DFT-r2SCAN run on HfZrO4 (space group P21) finished: cohesive energy per atom with spin-orbit coupling (SOC) = 7.58 eV/atom
r2SCAN+U shifted to the HSE06 gap run on Ba2DyWO6 (space group C2/m) finished: n (λ = 589 nm, E at 9° to a) = 2.24, refractive index for 589 nm light polarised parallel to the b-axis = 2.32, index of refraction at 589 nm almost perpendicular to the ab-plane = 2.32
r2SCAN+rVV10 run on Cs2CuCl3 (space group C2/c) finished: energy separation between the two highest valence bands = 0.00 eV
DFT-r2SCAN run on Tm3Mg11 (space group Immm) finished: width of the photon-energy interval showing hyperbolic behaviour = 0.00 eV, chroma C* = 1, CIE 1976 lightness (L*) = 84, CIE a* = 0.00, CIE b* = 1, lowest plasma energy Ep over electric-field directions = 3.88 eV
DFT-r2SCAN run on thiospinel CuTi2S4, (100) facet, outermost layer Ti2S4, subsurface Cu finished: work function φ = 5.1 eV
r2SCAN+rVV10 run on Cs2Hg2I4Br2·H2O (space group Pc) finished: energy above the hull (EAH) = 0.0 meV/atom, crystal binding energy relative to isolated atoms = 2.53 eV/atom, theoretical density = 5.23 g/cm^3, E_form (SOC) = -1.038 eV/atom
MS1 run on Mg2Be3S4Se (space group Imm2) (remark: doubtful: it includes the strain energy of another functional's geometry) finished: ΔHf = -1.2 eV/atom
r2SCAN+rVV10 run on Ga2Te2S (space group Cc) finished: valence-band hole effective mass at an angle of 14° to c = 0.52 m₀, hole mass transverse to that direction = 2.4 m₀